Simulation summary

Calculations on tetragonal InCaSr2O [No. 123] with MACE-MPA-0 (machine-learned potential) yield a formation energy of -1.38 eV/atom.

With SevenNet-0 (machine-learned potential), we obtain for monoclinic NbTiO4 [No. 12] a formation energy of -2.77 eV/atom.

With PBEsol, we obtain for triclinic Be2Sb2O7 [No. 2] a formation energy of -1.88 eV/atom.

With r²SCAN, we obtain for tetragonal Ru3Ta2Y [No. 123] a formation energy of -0.45 eV/atom.

With r²SCAN, we obtain for ScAg8Zn4 [I4/mmm] a formation energy of -0.09 eV/atom.

Calculations on monoclinic CrCl3 with SCAN yield a formation energy of -1.58 eV/atom. Experimentally, it has a formation enthalpy of -570.3 kJ/mol (monoclinic, 298 K).

Calculations on hexagonal Ni4ScSi3 [No. 194] with r²SCAN yield a formation energy of -0.59 eV/atom.

Calculations on hexagonal GaLaGe [No. 191] with BLYP (remark: doubtful: it includes the strain energy of another functional's geometry) yield a formation energy of -0.60 eV/atom.

Calculations on tetragonal AuAg2Cu [No. 99] with r²SCAN yield a formation energy of 0.00 eV/atom.

Calculations on rhombohedral PtNiH6 [No. 148] with RPA@PBEsol (remark: doubtful: it includes the strain energy of another functional's geometry) yield a formation energy of 0.26 eV/atom.

With LDA, we obtain for rhombohedral Zn4Cd3S6Se [No. 160] (remark: doubtful: it includes the strain energy of another functional's geometry) a formation energy of -0.75 eV/atom.

Calculations on trigonal Ti3LiTe6 [No. 162] with LDA yield a formation energy of -0.78 eV/atom.

Calculations on NbW2MoTe8 [P3m1] with optB86b-vdW yield a formation energy of -0.19 eV/atom.

Calculations on foordite Nb2SnO6 with r²SCAN yield a formation energy of -2.59 eV/atom.

Calculations on hexagonal Ni6HfGe6 [No. 191] with PBEsol yield a formation energy of -0.42 eV/atom.

Calculations on tetragonal Sn2PtFeNb2 [No. 122] with r²SCAN yield a formation energy of -0.37 eV/atom.